Simulation summary

We ran r2SCAN+rVV10 on the (110) surface of CuAlTe2 [I-42d] (ending in CuAlTe2 over CuAlTe2) and found that its empty surface state depth below E$_{C}$ is 0.63 eV and its mean in-plane tensile surface stress is 0.5 N/m.

When the (110) surface of Cu6TaNbS8 [P-4m2] (ending in half a plane of Cu over 4 S) is calculated with r2SCAN, the empty surface state depth below E$_{C}$ is 0.29 eV and the mean in-plane tensile surface stress is -0.1 N/m.

We ran r2SCAN on the (10-11) surface of Mg2ZnO3 [P-3m1] (ending in half a plane of Zn over O) and found that its empty surface state depth below E$_{C}$ is 1.13 eV and its mean in-plane tensile surface stress is 0.7 N/m.

We ran r2SCAN on a (011)-oriented surface of beta-copper pyrovanadate [C2/c] (outermost layer O, subsurface O and 3 O) and found that its empty surface state depth below E$_{C}$ is 0.32 eV and its mean in-plane tensile surface stress is 1.2 N/m.

We ran r2SCAN+U on a (10$\bar{1}$0)-oriented surface of BaCoO$_{2}$ [P3$_{1}$21] (outermost layer CoO, subsurface Ba) and found that its empty surface state depth below E$_{C}$ is 0.87 eV and its mean in-plane tensile surface stress is -0.8 N/m.

When a (101)-oriented surface of ZrVO$_{4}$ [I4$_{1}$/a] (outermost layer ZrO, subsurface O) is calculated with r2SCAN+U, the empty surface state depth below E$_{C}$ is 0.18 eV and the mean in-plane tensile surface stress is 3.0 N/m.